crystal; symmetry; system; theory; result
Hf2ZrNbN4; I-4m2; neutral N vacancy (next to 3 Hf, 1 Nb and 2 Zr), 32-atom cell; GGA-PBEsol; N(E) within ~0.4 eV of EF 0.370 states/eV per atom
WZ GaAs; -; -; r²SCAN; "temperature coefficient of the conduction band edge at 300 K (fixed lattice) -0.12 meV/K; zero-point shift ΔE_CBM excluding lattice expansion -13 meV; electron–phonon renormalisation of the conduction band minimum at 300 K with fixed lattice parameters -40 meV"
CsScVBr6; P312; -; r2SCAN+U+rVV10 shifted to the HSE06 gap; "zero-frequency electronic refractive index 1.78; high-frequency dielectric constant 3.16; index of refraction at 589 nm 1.82; birefringence in the long-wavelength limit 0.022; double refraction for 589 nm light 0.032; V-number 22"
Cs2HPO3; Pnma; -; HSE; "calculated minimum direct energy gap 6.56 eV; calculated Eg^SOC 6.53 eV"
anti-Th3P4-type Y4Sb3 (110) surface; -; outermost layer a half layer of Sb, subsurface Y; r2SCAN+rVV10; "mean specific surface energy 1.15 J m-2; tensile surface stress averaged over both faces and all in-plane directions 0.6 N/m"
Ca3La4O9; Cc; -; DD-RSH-CAM with spin-orbit coupling; offset of the lowest direct gap above the band gap calculated with DD-RSH-CAM 0.04 eV
AuIn2 (110) surface; Fm-3m; outermost layer a half layer of AuIn2, subsurface AuIn2; r²SCAN; surface energy per unit area 0.71 J m-2
Hf4GeSi; P4/mcc; -; GGA-PBEsol; min. optical phonon freq. at Γ (imag. as negative) 98.82 cm-1
Ti2Ge; P4/nmm; -; MACE-MPA-0 (machine-learned potential); V/N 16.0 Å3/atom
C4H5N3O5; P-1; -; r2SCAN+rVV10; "electron effective mass mn* (density of states) 6.2 m_e; effective density of states at the conduction band edge at 300 K 3.9e+20 cm⁻³; energy separation to the next conduction band 0.22 eV; effective mass of holes 4.6 m_e; hole density-of-states effective mass 6.7 m_e; effective density of states in the valence band at 300 K 4.4e+20 cm⁻³"
Hf2Ni2InBi; I-42d; at 300 K; r²SCAN; "frequency at 50% cumulative lattice thermal conductivity 56 cm-1; frequency at 90% cumulative lattice thermal conductivity 109 cm-1"
Zn2ScPd2; C2/m; -; r²SCAN; N(E) within ~0.2 eV of EF 0.381 states/eV per atom
BaGa2H2; P-3m1; holes in the valence band; HSE06 + spin-orbit coupling; "thermoelectric power (TEP) at 300 K with doping of 1e+18 per cubic centimetre -19 μV/K; thermoelectric power (TEP) at 300 K with doping of 1e+19 per cubic centimetre -17 μV/K; thermoelectric power (TEP) at 300 K with doping of 1e+20 per cubic centimetre 12 μV/K; thermoelectric power (TEP) at 300 K with doping of 1e+21 per cubic centimetre 19 μV/K"
HfAg4; I4/m; -; r²SCAN; C16 -2.1 GPa
Pt4Pb; P4/m; -; GGA-PBEsol; formation enthalpy -0.02 eV/atom
MgS; R3m; H_i; r2SCAN with HSE06 band edges; "(+/-) defect level above the top of the valence band 2.44 eV; (+/-) defect level below the bottom of the conduction band 2.09 eV"